DFT results

Sr11Ga4Sn3 (Fm-3m), dilute Cu solute by DFT (r2SCAN) (remark: it replaces Sr; with a chemical potential of 0.0 eV for the replaced atom) => solution energy E_sol (elemental solute reference) 0.05 eV
C40 TaGe2, single arsenic impurity atom by DFT (r2SCAN) (remark: it replaces Ge; with a chemical potential of 0.0 eV for the replaced atom) => solution energy E_sol (elemental solute reference) 0.08 eV
monoclinic Fe2CoSe4 (C2/m), single aluminum impurity atom by DFT (r2SCAN) (remark: it replaces Fe; with a chemical potential of -0.56 eV for the replaced atom) => solution energy E_sol (elemental solute reference) -1.57 eV
Ti2AlC MAX phase (P63/mmc), dilute Sb solute by DFT (r2SCAN) (remark: it replaces Al; with a chemical potential of -0.83 eV for the replaced atom) => solution energy E_sol (elemental solute reference) -1.61 eV
tetragonal Pt3Ni (P4/mmm), single silicon impurity atom by DFT (r2SCAN) (remark: it replaces Ni; with a chemical potential of -0.31 eV for the replaced atom) => solution energy E_sol (elemental solute reference) -1.90 eV
ZrBe2 (P6/mmm), dilute Mo solute by DFT (r2SCAN) (remark: it replaces Zr; with a chemical potential of 0.0 eV for the replaced atom) => solution energy E_sol (elemental solute reference) 0.42 eV
In4Sb3As (P-43m), dilute Cu solute by r²SCAN+rVV10 (remark: it replaces In; with a chemical potential of -0.4 eV for the replaced atom) => solution energy E_sol (elemental solute reference) 1.12 eV
cubic Pd6LuNaO8 (Pm-3), single cobalt impurity atom by DFT (r2SCAN) (remark: it replaces Lu; with a chemical potential of -8.29 eV for the replaced atom) => solution energy E_sol (elemental solute reference) -0.93 eV